Computed values

When Pd$_2$InGa in P2$_1$ is calculated with DFT (r2SCAN), the conventional cell volume is 131.1 Å³, the number of formula units Z is 2 and the volume per atom is 16.39 Å³.
We ran DFT (r2SCAN) on Y$_8$InS$_4$ in I4/m and found that its conventional cell volume (26 atoms) is 662.7 Å³ and its volume per atom is 25.49 Å³.
When Cd$_3$Ga$_2$SiO$_8$ in Cm is calculated with DFT-PBE, the conventional cell volume is 345.5 Å³ and the number of formula units Z is 2.
We ran DFT (r2SCAN) on BaIrZn$_3$ in Imma and found that its conventional cell volume is 450.2 Å³ and its number of atoms in the cell is 20.